Formula	Symmetry	Theory	Result
hexagonal perovskite cesium magnesium chloride	-	PET-OMAD-S+D3(BJ) (machine-learned potential)	cell volume V (10 atoms) 257.5 Å³
AgOsBr$_{6}$	R-3, #148	r2SCAN+rVV10	cell volume V (hexagonal axes) 640.3 Å³; number of atoms in the cell 24; volume per atom 26.68 Å³
SrLa$_{2}$UO$_{7}$	Cmcm, #63	PBE0	cell volume V 720.3 Å³; number of atoms in the cell 44; volume per atom 16.37 Å³
Cs3LaNd2Se6	C2/m	r2SCAN+rVV10	unit-cell volume 832.3 Å³; number of formula units Z 2; volume per atom 34.68 Å³
NbNi$_{5}$	P-62m, #189	PET-OMat-S (machine-learned potential)	conventional cell volume (Z = 1) 71.18 Å³
CaZnSb$_{2}$	I4/mmm, #139	DFT (r2SCAN)	unit-cell volume (16 atoms) 413.5 Å³
Cd2SSe	C2	DFT (r2SCAN)	volume of the conventional unit cell (32 atoms) 868.2 Å³
Ge5S7	C2/m	DFT (r2SCAN)	volume of the unit cell 507.4 Å³; number of atoms in the cell 24